[PBEsol+DMFT at 600 K] spinel Co2GeO4, double counting: following, kelvin: 600: magnetic ions' share of the states at the poorer edge of the gap by DMFT, taken as 0 if there is no gap or a wide band sets it = 0.0 %, mean lasting moment of the Co atoms by DMFT = 2.9 μB
[PBEsol+DMFT at 600 K] VO (R-3), double counting: following, kelvin: 600: magnetic ions' share of the states at the poorer edge of the gap by DMFT, taken as 0 if there is no gap or a wide band sets it = 0.0 %
[PBEsol+DMFT at 600 K] LiTi2O4 spinel: magnetic ions' share of the states at the poorer edge of the gap by DMFT, taken as 0 if there is no gap or a wide band sets it = 0.0 %
[PBEsol+DMFT at 600 K] CaMnO2 (Pmmn), double counting: following, kelvin: 600: magnetic ions' share of the states at the poorer edge of the gap by DMFT, taken as 0 if there is no gap or a wide band sets it = 0.0 %, mean lasting moment of the Mn atoms by DMFT = 4.9 μB
[PBEsol+DMFT at 600 K] MnSeO3 (P-31m), double counting: following, kelvin: 600: magnetic ions' share of the states at the poorer edge of the gap by DMFT, taken as 0 if there is no gap or a wide band sets it = 19 %, mean lasting moment of the Mn atoms by DMFT = 4.8 μB
[PBEsol+DMFT at 600 K with a fixed double counting] Ti3V3Sn2 (R32), double counting: fixed, kelvin: 600: magnetic ions' share of the states at the poorer edge of the gap by DMFT, taken as 0 if there is no gap or a wide band sets it = 0.0 %
[PBEsol+DMFT at 600 K with a fixed double counting] VCrRh6 (P-6m2), double counting: fixed, kelvin: 600: magnetic ions' share of the states at the poorer edge of the gap by DMFT, taken as 0 if there is no gap or a wide band sets it = 0.0 %
[PBEsol+DMFT at 600 K] Sr3Fe2O5Cl2 (I4/mmm), double counting: following, kelvin: 600: magnetic ions' share of the states at the poorer edge of the gap by DMFT, taken as 0 if there is no gap or a wide band sets it = 54 %
[PBEsol+DMFT at 600 K] kotoite-type Ni3(BO3)2, double counting: following, kelvin: 600: magnetic ions' share of the states at the poorer edge of the gap by DMFT, taken as 0 if there is no gap or a wide band sets it = 63 %
[PBEsol+DMFT at 600 K] KMnBi (P4/nmm), double counting: following, kelvin: 600: magnetic ions' share of the states at the poorer edge of the gap by DMFT, taken as 0 if there is no gap or a wide band sets it = 0.0 %
[PBEsol+DMFT at 600 K with a fixed double counting] LuCo3Ni2 (P6/mmm), double counting: fixed, kelvin: 600: magnetic ions' share of the states at the poorer edge of the gap by DMFT, taken as 0 if there is no gap or a wide band sets it = 0.0 %, mean lasting moment of the Co atoms by DMFT = 0.7 μB
[PBEsol+DMFT at 600 K] Li2MnSiO4 (Pmn21), double counting: following, kelvin: 600: magnetic ions' share of the states at the poorer edge of the gap by DMFT, taken as 0 if there is no gap or a wide band sets it = 0.0 %, mean lasting moment of the Mn atoms by DMFT = 4.8 μB
[PBEsol+DMFT at 600 K] CsNiO2 (C2/m), double counting: following, kelvin: 600: magnetic ions' share of the states at the poorer edge of the gap by DMFT, taken as 0 if there is no gap or a wide band sets it = 53 %
[PBEsol+DMFT at 600 K with a fixed double counting] LiCo2H2 (P-3m1), double counting: fixed, kelvin: 600: magnetic ions' share of the states at the poorer edge of the gap by DMFT, taken as 0 if there is no gap or a wide band sets it = 0.0 %
[PBEsol+DMFT at 600 K with a fixed double counting] Ca8YFe (P-3m1), double counting: fixed, kelvin: 600: magnetic ions' share of the states at the poorer edge of the gap by DMFT, taken as 0 if there is no gap or a wide band sets it = 0.0 %
[PBEsol+DMFT at 600 K] Li6Mn2O5 (Immm), double counting: following, kelvin: 600: magnetic ions' share of the states at the poorer edge of the gap by DMFT, taken as 0 if there is no gap or a wide band sets it = 0.0 %